{"formula": "Au (cubic, Fm-3m, 4 atoms per cell, 300 K)", "source": "measured", "volume of the conventional unit cell [Å³]": 67.87}